First-principles data

Ba3Mg2Cu2Bi4 in P-3m1; HSE06; unit cell volume: 356.5 Å³; number of formula units Z: 1
alpha-hafnium nitride chloride; HSE06+D3; unit cell volume (6 atoms): 112.3 Å³; volume per atom: 18.71 Å³
Mn2VGa in Fm-3m; r2SCAN; unit cell volume: 221.6 Å³; number of atoms in the cell: 16
Ga3In3PSb5 in Pmm2; PBEsol; unit cell volume (Z = 1): 284.7 Å³; volume per atom: 23.73 Å³
AgGaPdPt in P4mm; optB86b-vdW; unit cell volume (Z = 1): 61.24 Å³
LaMnO4Rh in P-1; r2SCAN+U; unit cell volume (Z = 10): 837.2 Å³
FeTe4Ti2 in C2/m; PET-OMat-S (machine-learned potential); unit cell volume: 329.0 Å³; number of atoms in the cell: 14
PbS3Sn in Cmcm; r2SCAN+SOC; unit cell volume: 476.6 Å³; number of formula units Z: 4
Mg2Pd3Y in P4/mmm; optB88-vdW; unit cell volume: 108.1 Å³; number of formula units Z: 1
CaLaMgO6Sb in P21; r2SCANh; unit cell volume: 244.8 Å³; number of formula units Z: 2
Au2IrSn4 in C2/m; r2SCAN; unit cell volume: 318.1 Å³; number of formula units Z: 2
B2Cd2Fe3 in Cmmm; PBEsol; unit cell volume (Z = 2): 162.3 Å³